We ran RPBE on the (111) surface of NdIr2B2 in Fddd and found that its O adsorption energy (RPBE) is -1.655 eV, its ΔE_ads(OOH) at the RPBE level is 2.09 eV and its RPBE adsorption energy of O relative to that of OOH is -3.75 eV.